r2SCAN+rVV10 predicts that 43.8SnO<sub>2</sub>-43.8ZnO-12.4Ga<sub>2</sub>O<sub>3</sub> glass (mol%) (remark: a learned potential made the glass; this method failed its lab check; its conductivities tend to be low) has an AF thermal conductivity at 100 K of 0.464 W/m·K, an AF thermal conductivity at 150 K of 0.615 W/m·K, an AF thermal conductivity at 200 K of 0.719 W/m·K, an AF thermal conductivity at 250 K of 0.790 W/m·K, an AF thermal conductivity at 400 K of 0.901 W/m·K and an AF thermal conductivity at 500 K of 0.934 W/m·K. r2SCAN+rVV10 predicts that monoclinic Sc<sub>4</sub>GeTe<sub>4</sub> (C2/m) has a shear modulus G of 36.0 GPa, a Young's modulus of 87.5 GPa, a Poisson's ratio of 0.22, a density of 5.30 g/cm^3, an incompressibility K of 51.1 GPa and an A<sub>U</sub> of 0.30. r2SCAN meta-GGA gives monoclinic Ca<sub>4</sub>SiBi (C2/c) a V<sub>zz</sub> at the Si nucleus of 4.84 ×10²¹ V/m², an asymmetry parameter of the electric field gradient at Si of 0.19, a V<sub>zz</sub> at the Bi nucleus of 20.0 ×10²¹ V/m², an asymmetry parameter of the electric field gradient at Bi of 0.42, a magnitude of the Bi quadrupole coupling constant of 204 MHz and a highest-frequency Bi NQR line of 33.5 MHz. r2SCAN meta-GGA gives monoclinic potassium hexafluoroyttrate an enthalpy of formation of -3.58 eV atom⁻¹.